| compound | symmetry | theory | remark | result |
|---|---|---|---|---|
| Ge1 O6 Si2 | #5 | DFT-r2SCAN | - | cell volume 232.4 Å³; number of atoms in the cell 18 |
| Hg4 S1 Se3 | #6 | rev-vdW-DF2 | - | unit-cell volume 213.4 Å³; number of formula units Z 1; volume per atom 26.68 Å³ |
| manganese titanium oxide (Mn$_{6}$TiO$_{12}$) | #2 | r2SCAN+U | - | unit cell volume 191.9 Å³; number of formula units Z 1 |
| calcium magnesium arsenide (CaMg$_{5}$As$_{4}$) | #164 | DFT-PBEsol | - | unit-cell volume (10 atoms) 219.8 Å³; volume per atom 21.98 Å³ |
| Ca2 O1 S1 | #59 | DFT-r2SCAN | - | unit cell volume (8 atoms) 154.2 Å³ |
| Mg1 O6 Si1 Sn1 Zn1 | #146 | MACE-MPA-0 (machine-learned potential) | - | volume of the unit cell (hexagonal axes) 312.7 Å³; number of formula units Z 3 |
| gallium nitride (GaN) | - | PW91 | - | unit cell volume 48.44 Å³; number of atoms in the cell 4; volume per atom 12.11 Å³ |
| beryllium mercury telluride (Be$_{3}$HgTe$_{4}$) | #215 | SCAN | - | unit cell volume 200.9 Å³; number of formula units Z 1; volume per atom 25.12 Å³ |
| Sc-Ru-Ga-Al compound Sc$_{3}$RuGa$_{2}$Al$_{3}$ | #189 | PET-MAD-S 1.6 (machine-learned potential) | - | volume of the unit cell (Z = 1) 157.1 Å³ |
| zirconium chromium nitride (ZrCrN$_{2}$) | #123 | DFT-PBE | - | conventional cell volume (4 atoms) 43.61 Å³ |
| thallium rubidium tin iodide (TlRbSn$_{2}$I$_{6}$) | #123 | PBE+D3(BJ) | - | unit cell volume (Z = 1) 471.8 Å³ |
| AlB2-type YSi$_{2}$ | - | B3LYP | - | conventional cell volume (3 atoms) 59.49 Å³ |
| CaLaPdAg | Amm2 | MACE-MPA-0 (machine-learned potential) | - | cell volume (8 atoms) 211.3 Å³ |
| Zn-In-Ga-Al compound ZnInGaAl$_{2}$ | #107 | DFT-r2SCAN | - | unit cell volume (10 atoms) 190.7 Å³ |
| Cs₃RbK₂Bi₂ | P3m1 | PET-OMAD-S (machine-learned potential) | - | conventional cell volume 400.5 Å³; number of atoms in the cell 8 |
| Li2 O3 Si1 | #36 | PBE0 | - | cell volume 235.2 Å³; number of atoms in the cell 24 |
| Li-Ni-Ga compound LiNi$_{2}$Ga | #139 | DFT-PBE | - | unit-cell volume 92.64 Å³; number of atoms in the cell 8 |
| niobium nitride (NbN) | #109 | SevenNet-l3i5 (machine-learned potential) | - | volume of the unit cell 88.59 Å³; number of atoms in the cell 8 |
| Sn5Pb4Si3 | P3m1 | DFT-PBEsol | - | volume of the conventional unit cell 391.0 Å³; number of formula units Z 1 |
| HfRh2Zn | P4/mmm | DFT-PBEsol | - | cell volume 59.13 Å³; number of atoms in the cell 4 |
| Zr-Co-Ag compound Zr$_{2}$Co$_{2}$Ag | #12 | PET-OMat-S (machine-learned potential) | - | cell volume V (10 atoms) 166.0 Å³ |
| magnesium cadmium lead phosphide (MgCdPb$_{2}$P$_{4}$) | #82 | PET-MAD-S 1.6 (machine-learned potential) | - | volume of the conventional unit cell 429.1 Å³; number of formula units Z 2 |
| V3Mo2 | R-3m | DFT-PBEsol | - | cell volume V (hexagonal axes, Z = 3) 207.2 Å³ |
| zirconium titanium germanide (ZrTi$_{9}$Ge$_{6}$) | #38 | DFT-PBEsol | - | volume of the unit cell 512.1 Å³; number of formula units Z 2; volume per atom 16.00 Å³ |
| indium scandium telluride (InScTe$_{3}$) | #8 | PBE+D3(BJ) | - | unit cell volume 298.0 Å³; number of formula units Z 2 |
| ScIn(PO4)2 | I-4m2 | DFT-r2SCAN | - | cell volume V (Z = 2) 258.0 Å³ |
| Na1 O8 P3 | #12 | DFT-PBEsol | - | unit cell volume 270.3 Å³; number of atoms in the cell 24 |
| K2GeH2 | P-1 | DFT-r2SCAN | - | unit cell volume (Z = 4) 633.0 Å³ |
| Ge1 Si11 | #21 | DFT-r2SCAN | - | cell volume 371.7 Å³; number of formula units Z 2; volume per atom 15.49 Å³ |
| WMoS3Se | Pmn21 | rVV10 | - | unit cell volume 231.5 Å³; number of formula units Z 2 |
| Sc-Ti-Cr compound ScTi$_{2}$Cr$_{3}$ | #123 | SevenNet-l3i5 (machine-learned potential) | not the ground state | conventional cell volume 90.31 Å³; number of formula units Z 1 |
| calcium tin bismuth antimonide (CaSn$_{2}$BiSb) | #11 | DFT-PBEsol | - | cell volume 277.2 Å³; number of atoms in the cell 10 |